Computed values

At the r2SCAN+D3(BJ) level, Cu substituting for Au in Hf3Au2Al (Fd-3m) (1 in 8) shows a substitutional energy of 0.54 eV.
At the r2SCAN meta-GGA level, Sc5NbC4 (C2/m, No. 12) shows an imaginary part of the interband dielectric function at 0.5 eV of 35, an imaginary part of the interband dielectric function at 0.75 eV of 27, an imaginary part of the interband dielectric function at 1 eV of 20, an imaginary part of the interband dielectric function at 1.25 eV of 20, an imaginary part of the interband dielectric function at 1.5 eV of 22 and an imaginary part of the interband dielectric function at 2 eV of 14.